Calculated properties

Pb2TiRuO6 in Pm / r2SCAN+D3(BJ) / volume of the conventional unit cell 136.4 Å³ / number of atoms in the cell 10 / volume per atom 13.64 Å³